Simulation summary

## orthorhombic scandium(III) molybdate, Sc interstitial (Scᵢ)
r2SCAN with HSE06 band edges results
remark: further charges may be stable
trap level E_t − E_v (3+/2+): 3.38 eV
trap depth E_c − E_t (3+/2+): 1.76 eV
trap level E_t − E_v (2+/+): 4.36 eV
trap depth E_c − E_t (2+/+): 0.78 eV
trap level E_t − E_v (+/0): 4.58 eV
donor ionization energy (+/0): 0.56 eV

## As₂Se₂S in C2/m, missing S atom (v_S)
r2SCAN+rVV10 with HSE06 band edges results
remark: further charges may be stable; From another starting structure this defect rearranged the whole cell, so a lower form exists, its energies are upper limits, and its levels may be wrong
trap level E_t − E_v (2+/0): 0.38 eV
trap depth E_c − E_t (2+/0): 0.73 eV

## PrHo₃S₆ in P2₁/m, missing S atom (v_S), at (0.48, 0.25, 0.11) on a 2e lattice site
DD-RSH-CAM results
remark: further charges may be stable; 4f levels left out
trap level E_t − E_v (2+/+): 1.93 eV
trap depth E_c − E_t (2+/+): 0.16 eV
trap level E_t − E_v (+/0): 2.05 eV
donor ionization energy (+/0): 0.04 eV

## half-Heusler HfCoSb, N dopant on a Sb site (N_Sb)
r2SCAN with HSE06 band edges results
remark: further charges may be stable
trap level E_t − E_v (3-/4-): 1.11 eV
trap depth E_c − E_t (3-/4-): 0.36 eV